With r2SCAN+rVV10, we obtain for Cs4TlSbCl12 in I41/amd, No. 141 a me* in the ab plane of 0.89 m₀ and a me* along c of 0.81 m₀. With HSE06 hybrid DFT, we obtain for Na2TbYSe4 (sodium terbium yttrium selenide) in P2/m, No. 10 (remark: 4f levels left out) a calculated band gap of 2.63 eV. With r2SCAN meta-GGA, we obtain for YMg14Si (yttrium magnesium silicide) in Amm2, No. 38 an interband contribution to ε2 at 0.5 eV of 181, an interband contribution to ε2 at 0.75 eV of 105, an interband contribution to ε2 at 1 eV of 68, an interband contribution to ε2 at 1.25 eV of 44, an interband contribution to ε2 at 1.5 eV of 30 and an interband contribution to ε2 at 2 eV of 17. With r2SCAN with spin–orbit coupling, we obtain for 8H-BaMnO3 in P63/mmc an anisotropy constant K of -0.23 MJ/m³ and a MAE of -0.094 meV per magnetic atom. Calculations on La3YS4 (lanthanum yttrium sulfide) in C2/m, No. 12 with r2SCAN meta-GGA yield a bare plasma frequency ωpl of 5.12 eV, a Fermi velocity vF (rms) of 6.59 ×10⁵ m/s, a ρ·λ of 13.3 ×10⁻¹⁶ Ω m², a lowest Drude plasma frequency of 4.89 eV, a maximum plasma frequency of 5.27 eV and a ρ × λ (best axis) of 12.6 ×10⁻¹⁶ Ω m². Calculations on YCrTaO6 (yttrium chromium tantalum oxide) in P-31c, No. 163 with r2SCAN+U yield an electric field gradient (EFG) Vzz at yttrium nuclei of -2.75 ×10²¹ V/m², a (Vxx − Vyy)/Vzz at the Y site of 0.00, an electric field gradient (EFG) Vzz at chromium nuclei of 9.63 ×10²¹ V/m², a (Vxx − Vyy)/Vzz at the Cr site of 0.00, a magnitude of the Cr quadrupole coupling constant of 34.9 MHz and a frequency of the uppermost Cr NQR line of 17.5 MHz. Calculations on CeTiF6 (cerium titanium fluoride) in Immm, No. 71 with r2SCAN+U yield a mean atomic volume of 19.7 A^3/atom. Calculations on BaSrMgSb2 (barium strontium magnesium antimonide) in Cmc21, No. 36 with r2SCAN with spin–orbit coupling yield a SOC-corrected r2SCAN band gap of 0.73 eV. With r2SCAN meta-GGA, we obtain for BaCaPd4Si4 (barium calcium palladium silicide) in P4/mmm, No. 123 a shear modulus G of 34 GPa and an E-modulus of 86 GPa. With r2SCAN meta-GGA, we obtain for a (100)-oriented surface of Y3CBi in Cmmm, No. 65 an electron work function of 2.98 eV. Calculations on Tb2NiRh2 in Cmce with DFT (PBEsol) yield a mean atomic volume of 18.4 A^3/atom. With r2SCAN shifted to the HSE06 gap, we obtain for ErCuW2O8 (erbium copper tungsten oxide) in P2/c, No. 13 a refractive index along the b axis at 589 nm of 2.50, an index of refraction at 589 nm along a principal axis tilted 35° from a of 2.75 and a refractive index at 589 nm at 11° to the c axis of 3.05. With r2SCAN meta-GGA, we obtain for intermetallic La4Ru2Ag5 in P2/m, No. 10 a La 5d electron count per atom (filled states) of 2.2, an occupied La 5d band center relative to the Fermi level of -2.12 eV, a La 4f electron count per atom (filled states) of 0.2, an occupied La 4f band center relative to the Fermi level of -1.76 eV, a Ru 4d electron count per atom (filled states) of 7.4 and an occupied Ru 4d band center relative to the Fermi level of -1.99 eV. Calculations on LaCo2B2N in I4/mmm with r2SCAN meta-GGA (remark: metallic, and in good metals electrons carry most of the heat) yield a Pugh's ductility index (B/G) of 2.28, a speed of sound (longitudinal) of 6.66 km/s, a transverse wave speed cT of 3.50 km/s, a Debye sound velocity vD of 3.92 km/s, a Debye temperature TD of 524 K and a minimum lattice thermal conductivity κ_min of 1.5 W/(m·K). With r2SCAN+U, we obtain for RbW3Cl9 (rubidium tungsten chloride) in P-3, No. 147 an average phonon frequency of the Rb atoms of 52 cm-1, an average phonon frequency of the W atoms of 127 cm-1 and an average phonon frequency of the Cl atoms of 203 cm-1. Calculations on Rh3Sb (rhodium antimonide) in Pm-3m, No. 221 with r2SCAN meta-GGA yield a mass density of 11.81 g/cm3, a decomposition energy ΔEd (compound minus competing phases) of 9 meV atom⁻¹, a cohesive energy (E_coh) of 4.99 eV/atom and a N(EF) of 0.38 per eV per atom. Calculations on Na2USnSe4 (sodium uranium tin selenide) in P2/m, No. 10 with r2SCAN+rVV10 yield a cohesive energy (E_coh) of 4.06 eV/atom, a mass density of 5.68 g/cm3 and a ΔHf (incl. SOC) of -1.241 eV/atom. With BEEF-vdW, we obtain for Hf2TaTe6 in C2/m a formation enthalpy of -0.60 eV/atom. Calculations on YTaAs (yttrium tantalum arsenide) in I4/mmm, No. 139 ((001) in-plane biaxial strain of +2.25%, no out-of-plane cell relaxation) with optB88-vdW yield a density of states N(E) averaged over approximately EF ± 0.2 eV of 0.671 states/eV per atom, an E_strained − E_unstrained of 17.96 meV atom⁻¹ and a mean in-plane stress σ∥ (positive = tensile) of 5.937 GPa. With r2SCAN+rVV10, we obtain for RuGa2 (010) on top of hexagonal CdSe (10-10) a work of separation (WoS) of 1.37 J/m², a shortest distance across the interface of 2.58 angstrom and an interface dipole of -0.0208 eV. With r2SCAN meta-GGA, we obtain for intermetallic Mg2HfPd2 in Cmmm, No. 65 a Hf 5d partial density of states at the Fermi level per eV per Hf atom of 0.77 and a Pd 4d partial density of states at the Fermi level per eV per Pd atom of 0.18. Calculations on intermetallic MoMnAl2 in P4mm, No. 99 with r2SCAN meta-GGA yield a shear modulus G of 119 GPa, an E-modulus of 287 GPa, a Poisson's ratio σ of 0.20, a mass density of 6.26 g/cm3, a bulk modulus of 161 GPa and an A^U of 0.97. Calculations on intermetallic FeMn2PtNi4 in Pmmm, No. 47 with HISS (remark: not the ground state) yield a density of states N(E) averaged over approximately EF ± 0.2 eV of 0.267 states/eV per atom, a spin polarization near the Fermi level of -17.80 % and a largest local spin magnetic moment μ_spin of 4.291 μB. Calculations on C20H36NiS8 in P-1, No. 2 with r2SCAN+rVV10 yield a C11 of 22.3 GPa, a C12 of 14.6 GPa, a C13 of 3.5 GPa, a C22 of 16.8 GPa, a C23 of 2.8 GPa and a C33 of 18.6 GPa. With HSE06 hybrid DFT, we obtain for LaYAs2 (lanthanum yttrium arsenide) in R-3m, No. 166 a calculated band gap of 0.00 eV. Calculations on a-SiO2–MgO (72 mol% SiO2, 28 mol% MgO) with r2SCAN+rVV10 (remark: a learned potential made the glass) yield a ρ of 2.496 g/cm3, an E-modulus of 77.4 GPa, an average number of nearest neighbors per cation of 4.13, an average nearest-neighbor bond length of 1.742 angstrom and an E_form of -2.96 eV/atom. Calculations on C12H20ClN5 in P-1, No. 2 with r2SCAN+rVV10 yield an energy above hull (E_hull) of 157 meV atom⁻¹, a cohesive energy (E_coh) of 4.47 eV/atom and a mass density of 1.39 g/cm3. With r2SCAN meta-GGA, we obtain for intermetallic Sr3Mg6In5 in Immm, No. 71 a real part of the dielectric function at 633 nm of -11 and an absorptive part ε2 of the complex permittivity for 633 nm light of 30. Calculations on intermetallic Mg2IrBi in P4/mmm, No. 123 with r2SCAN meta-GGA (remark: metallic, and in good metals electrons carry most of the heat) yield a Pugh's ductility index (B/G) of 4.27, a speed of sound (longitudinal) of 3.07 km/s, a transverse wave speed cT of 1.30 km/s, a Debye sound velocity vD of 1.46 km/s, a Debye temperature TD of 159 K and a minimum lattice thermal conductivity κ_min of 0.42 W/(m·K). Calculations on TiNbV4 in F-43m with r2SCAN meta-GGA yield a distance between nearest vanadium atoms of 2.50 angstrom, a minimum Nb–V interatomic distance of 2.94 angstrom and a minimum Ti–V interatomic distance of 2.94 angstrom. With r2SCAN+rVV10, we obtain for K2HoYSe4 (potassium holmium yttrium selenide) in P2/m, No. 10 an average Bader volume per K atom of 21.1 Å³, an average Bader volume per Ho atom of 16.1 Å³, an average Bader volume per Y atom of 15.2 Å³ and an average Bader volume per Se atom of 38.2 Å³. With r2SCAN meta-GGA, we obtain for AgAu5Si in P4/mmm a worst-axis resistivity scaling figure of merit ρ0 × λ of 11.7 ×10⁻¹⁶ Ω m².